Crystal, Space group, System, Theory, Total magnetic moment per atom [Bohr magnetons per atom]
SrCrAtO6, "P312, #149", -, DFT-r2SCAN, 0.00
CdMoF6 (cadmium molybdenum fluoride), "R-3, #148", fixed ZnMoF6 cell, DFT-r2SCAN, 0.25